Calculated properties

Q: What does MACE-MPA-0 (machine-learned potential) give for Sr2Fe2OS2Cl2 in I4/mmm?
A: The lowest zone-centre optic mode frequency (negative when imaginary) is -64.79 cm-1.